First-principles data

Calculations on orthorhombic HfO<sub>2</sub> (hafnium oxide) in Pca2<sub>1</sub>, no. 29 (shear strain of +2.25% between the [010] and [001] directions) with HSE06+BSE yield a lowest direct exciton binding energy of 0.599 eV, a photon energy of the first optically allowed exciton resonance of 5.745 eV and an index of refraction n at a wavelength of 589 nm accounting for electron-hole attraction of 2.246. Experiment gives unstrained HfO2 (phase not stated) a refractive index of 2.08 (at 480 nm). Calculations on HfTiGe2O8 in Imm2 (+1.5% biaxial strain in the (001) plane) with HSE06+BSE yield a lowest direct exciton binding energy of 0.537 eV and an index of refraction n at a wavelength of 589 nm accounting for electron-hole attraction of 2.205. Calculations on triclinic C<sub>8</sub>H<sub>26</sub>In<sub>2</sub>N<sub>4</sub> in P-1, no. 2 with HSE06+BSE yield a lowest direct exciton binding energy of 1.448 eV, a photon energy of the first optically allowed exciton resonance of 2.783 eV and an index of refraction n at a wavelength of 589 nm accounting for electron-hole attraction of 1.770. Calculations on CaBNO5 in P3121 with HSE06+BSE yield a lowest direct exciton binding energy of 1.474 eV and an index of refraction n at a wavelength of 589 nm accounting for electron-hole attraction of 1.873. Calculations on Cs3MoO3H3 in R3 (+2% uniaxial strain along [1-100]) with HSE06+BSE yield a lowest direct exciton binding energy of 1.790 eV and a photon energy of the first optically allowed exciton resonance of 2.760 eV. With HSE06+BSE, we obtain for hexagonal RbKSc<sub>2</sub>S<sub>4</sub> (rubidium potassium scandium sulfide) in P-6m2, no. 187 a lowest direct exciton binding energy of 0.591 eV, a photon energy of the first optically allowed exciton resonance of 3.044 eV and an index of refraction n at a wavelength of 589 nm accounting for electron-hole attraction of 2.628. Calculations on double perovskite Ba<sub>2</sub>ScSbO<sub>6</sub> ((001)-plane biaxial strain: +2.25%, cell clamped out of plane) with HSE06+BSE yield a lowest direct exciton binding energy of 0.482 eV and an index of refraction n at a wavelength of 589 nm accounting for electron-hole attraction of 2.167. With HSE06+BSE, we obtain for rhombohedral TlScF<sub>6</sub> (thallium scandium fluoride) in R-3, no. 148 (+3.6% strain applied along the [0001] axis) a lowest direct exciton binding energy of 1.816 eV, a photon energy of the first optically allowed exciton resonance of 4.456 eV and an index of refraction n at a wavelength of 589 nm accounting for electron-hole attraction of 1.695.